DFT results

1. In2YLa (P4/mmm): r2SCAN meta-GGA field gradient Vzz (In) 0.91 ×10²¹ V/m², field gradient's asymmetry (In) 0.47, quadrupole coupling size (In) 17.0 MHz, highest NQR line (In) 2.79 MHz
2. NiCoLa2C (P4/mmm): r2SCAN meta-GGA field gradient Vzz (C) -2.84 ×10²¹ V/m², field gradient's asymmetry (C) 0.00
3. Na5V3F12 (P-62m): r2SCAN+U field gradient Vzz (V) 4.19 ×10²¹ V/m², field gradient's asymmetry (V) 0.38, quadrupole coupling size (V) 5.27 MHz, highest NQR line (V) 1.11 MHz
4. AlNi8Si2 (Immm): r2SCAN meta-GGA field gradient Vzz (Al) -0.16 ×10²¹ V/m², field gradient's asymmetry (Al) 0.49, quadrupole coupling size (Al) 0.576 MHz, highest NQR line (Al) 0.166 MHz, field gradient Vzz (Si) -1.23 ×10²¹ V/m², field gradient's asymmetry (Si) 0.74
5. Al4Ag4Ca (I4/m): r2SCAN meta-GGA field gradient Vzz (Ca) 2.57 ×10²¹ V/m², field gradient's asymmetry (Ca) 0.00, quadrupole coupling size (Ca) 2.54 MHz, highest NQR line (Ca) 0.543 MHz, field gradient Vzz (Ag) 12.3 ×10²¹ V/m², field gradient's asymmetry (Ag) 0.23
6. AgRhSr (Imma): r2SCAN meta-GGA field gradient Vzz (Sr) -0.70 ×10²¹ V/m², field gradient's asymmetry (Sr) 0.96, quadrupole coupling size (Sr) 5.19 MHz, highest NQR line (Sr) 0.797 MHz, field gradient Vzz (Rh) -5.33 ×10²¹ V/m², field gradient's asymmetry (Rh) 0.07
7. Al3Sc (P63/mmc): r2SCAN meta-GGA field gradient Vzz (Sc) 1.32 ×10²¹ V/m², field gradient's asymmetry (Sc) 0.00, quadrupole coupling size (Sc) 7.04 MHz, highest NQR line (Sc) 1.51 MHz, field gradient Vzz (Al) -0.68 ×10²¹ V/m², field gradient's asymmetry (Al) 0.15
8. Cu10YBa (Pmmm): r2SCAN meta-GGA field gradient Vzz (Ba) 13.8 ×10²¹ V/m², field gradient's asymmetry (Ba) 0.03, quadrupole coupling size (Ba) 79.0 MHz, highest NQR line (Ba) 39.5 MHz, field gradient Vzz (Y) 6.13 ×10²¹ V/m², field gradient's asymmetry (Y) 0.40
9. CoSr2LiN2 (P42/mnm): r2SCAN meta-GGA field gradient Vzz (N) 1.17 ×10²¹ V/m², field gradient's asymmetry (N) 0.53, quadrupole coupling size (N) 0.579 MHz, highest NQR line (N) 0.511 MHz
10. ZrBaBr6 (C2/m): r2SCAN+rVV10 field gradient Vzz (Ba) -8.56 ×10²¹ V/m², field gradient's asymmetry (Ba) 0.29, quadrupole coupling size (Ba) 48.9 MHz, highest NQR line (Ba) 24.8 MHz, field gradient Vzz (Zr) 0.36 ×10²¹ V/m², field gradient's asymmetry (Zr) 0.75
11. Sn2MgLa (I-42m): r2SCAN meta-GGA field gradient Vzz (Mg) 0.88 ×10²¹ V/m², field gradient's asymmetry (Mg) 0.23, quadrupole coupling size (Mg) 4.22 MHz, highest NQR line (Mg) 1.25 MHz
12. MnK3N3 (C2/m): r2SCAN meta-GGA field gradient Vzz (Mn) 5.23 ×10²¹ V/m², field gradient's asymmetry (Mn) 0.44, quadrupole coupling size (Mn) 41.7 MHz, highest NQR line (Mn) 12.1 MHz
13. MnCoIO6 (P-31c): r2SCAN+U field gradient Vzz (O) -13.0 ×10²¹ V/m², field gradient's asymmetry (O) 0.96, quadrupole coupling size (O) 8.02 MHz, highest NQR line (O) 2.13 MHz
14. AlNb5P2 (I4/mcm): r2SCAN meta-GGA field gradient Vzz (Al) 0.38 ×10²¹ V/m², field gradient's asymmetry (Al) 0.00, quadrupole coupling size (Al) 1.36 MHz, highest NQR line (Al) 0.408 MHz, field gradient Vzz (P) 2.77 ×10²¹ V/m², field gradient's asymmetry (P) 0.08
15. Ga3YCe (Cmcm): r2SCAN meta-GGA field gradient Vzz (Y) 1.93 ×10²¹ V/m², field gradient's asymmetry (Y) 0.69
16. TlBaPS4 (P21/m): r2SCAN+rVV10 field gradient Vzz (P) 1.34 ×10²¹ V/m², field gradient's asymmetry (P) 0.65